Simulation summary

| Compound | Space group | System | Functional | Remark | Result |
|---|---|---|---|---|---|
| InO$_6$Sr$_2$Ta | C2/m | Mg substitutional on In (MgIn) | r2SCAN with HSE06 band edges | further charges may be stable | trap depth E$_c$ − E$_t$ (2+/0) 4.87 eV; trap level E$_t$ − E$_v$ (0/-) 0.97 eV; trap depth E$_c$ − E$_t$ (0/-) 4.76 eV |
| monoclinic O$_3$W | P2$_1$/c | C substitutional on O (CO), reduced coordinates (0.22, 0.04, 0.51), position 4e | hybrid DFT (HSE06) | further charges may be stable | trap depth E$_c$ − E$_t$ (4+/3+) 0.07 eV; trap depth E$_c$ − E$_t$ (3+/2+) 0.04 eV; trap level E$_t$ − E$_v$ (2+/+) 2.89 eV; trap depth E$_c$ − E$_t$ (2+/+) 0.02 eV; trap level E$_t$ − E$_v$ (+/0) 2.90 eV; trap depth E$_c$ − E$_t$ (+/0) 0.00 eV |